DFT results

## α-CuGaO₂, (112̄0) slab, outermost layer CuGaO₂, subsurface CuGaO₂
DFT-r2SCAN results
offset of the empty surface band minimum below the bulk CBM: 0.20 eV
azimuthally averaged tensile surface stress: 1.1 N/m

## stoiberite (Cu₅V₂O₁₀), (101̄) slab, outermost layer O, subsurface O, O, Cu, CuO and O
DFT-r2SCAN results
offset of the empty surface band minimum below the bulk CBM: 0.25 eV
azimuthally averaged tensile surface stress: 0.8 N/m